Computed values

P4/mmm NbIr(110) on Pm-3m BaZrO3(110) was studied in r2SCAN+rVV10 with HSE06 band edges (remark: this method failed a lab check: a barrier's change between two metals on one substrate), where its φ_Bn equals 0.536 eV and its φ_Bp equals 4.14 eV.
Within r2SCAN+rVV10 with HSE06 band edges, the PdCoO2(01-15) (R-3m)/In2O3(100) (Ia-3) contact (remark: this method failed a lab check: a barrier's change between two metals on one substrate) is found to have a φ_Bn of -0.150 eV and a φ_Bp of 2.75 eV.
the VN(100) (Fm-3m)/Cs2SnCl6(100) (Fm-3m) contact was studied in r2SCAN+rVV10 with HSE06 band edges (remark: this method failed a lab check: a barrier's change between two metals on one substrate), where its φ_Bn equals 0.594 eV and its φ_Bp equals 3.33 eV.
Within DFT-r2SCAN, Y in place of Ti at the interface of C49-TiSi2(010) on Si0.5Ge0.5(001) (1.62×10¹⁴ per cm²) (remark: an idealized interface; this method failed its lab check) is found to have a Schottky barrier height for electrons of 0.32 eV and a p-type Schottky barrier height of 0.27 eV.
the Ba3SnO(110) (Pm-3m)/MoS2(0001) (R3m) contact was studied in r2SCAN+rVV10 with HSE06 band edges (remark: this method failed a lab check: a barrier's change between two metals on one substrate), where its φ_Bn equals 0.338 eV and its φ_Bp equals 1.07 eV.
Within r2SCAN+rVV10 with HSE06 band edges, the TaB(010) (Cmcm)/Ta2O5(111) (C2/c) contact (remark: this method failed a lab check: a barrier's change between two metals on one substrate) is found to have a φ_Bn of 0.72 eV and a φ_Bp of 3.96 eV.
Within r2SCAN+rVV10 with HSE06 band edges, Os(0001) on ZrO2-ended BaZrO3(001) (cubic perovskite structure) is found to have a φ_Bn of 2.05 eV.
P-6m2 NbN(10-10) on Ia-3 Lu2O3(110) was studied in r2SCAN+rVV10 with HSE06 band edges (remark: this method failed a lab check: a barrier's change between two metals on one substrate), where its φ_Bn equals 2.27 eV and its φ_Bp equals 3.44 eV.